Simulation summary

compound, symmetry, method, result
PbPuO5, "C2/c, monoclinic", DFT-r2SCAN, electron band mass 7.90 m_e
ScTaB3, "Cmcm, orthorhombic", DFT-r2SCAN, shear modulus 223 GPa; Young modulus 511 GPa; negative ratio of transverse to axial strain 0.15; D_calc 8.24 g cm⁻³; bulk modulus (K) 241 GPa; universal anisotropy index (5G_V/G_R + K_V/K_R − 6) 0.09